Calculated properties

With HSE06+BSE, we obtain for LuCuO2 (space group R-3m) (remark: doubtful) a binding energy E$_{bind}$ of the lowest momentum-direct exciton of 0.942 eV, an E$_{opt}$ (first bright exciton) of 3.695 eV and a refractive index n at 589 nm with electron-hole interaction of 2.326.
Calculations on amorphous Se$_{62}$Te$_{31}$Ge$_{7}$ with r²SCAN+rVV10 (remark: a learned potential made the glass; this method failed its lab check; its conductivities tend to be low) yield an Allen-Feldman thermal conductivity at 300 K of 0.134 W/m-K and a thermal diffusivity at 300 K of 0.108 mm²/s.